When monoclinic BiInSe2 in P21/m, no. 11 is calculated with r2SCAN+rVV10, the magnetic moment is 0.00 μB per formula unit.

When tetragonal Ti8CoZn3 in P4/mmm, no. 123 is calculated with GGA-PBEsol, the magnetic moment is 0.23 μB per formula unit.

When cubic Ca2NF (calcium nitride fluoride) in Fd-3m, no. 227 is calculated with r²SCAN, the magnetic moment is 0.00 μB per formula unit.

We ran r²SCAN on MnGeO3 in Im-3 (remark: the magnetic order is undecided) and found that its magnetic moment is 2.5 μB per formula unit.

When tetragonal Co2AgCu in I-4m2, no. 119 is calculated with r²SCAN (remark: another spin order may be lower), the magnetic moment is 3.67 μB per formula unit.

When monoclinic Cs3C2Br in Cm, no. 8 is calculated with r²SCAN, the magnetic moment is 0.00 μB per formula unit.

We ran r²SCAN on Pb2PtO6 in Pnnm and found that its magnetic moment is 0.00 μB per formula unit.

We ran r²SCAN on Hf2GaC in P63/mmc and found that its magnetic moment is 0.00 μB per formula unit.

When Bi3SbS6 in Pmc21 is calculated with r2SCAN+rVV10, the magnetic moment is 0.00 μB per formula unit.

When NaAg2US4 in I-4m2 is calculated with r²SCAN, the magnetic moment is 0.00 μB per formula unit.

We ran r2SCAN+rVV10 on orthorhombic Ba3GaSb3 in Cmce, no. 64 and found that its magnetic moment is 0.00 μB per formula unit.

We ran r²SCAN on TiMo4 in R-3m and found that its magnetic moment is 0.00 μB per formula unit.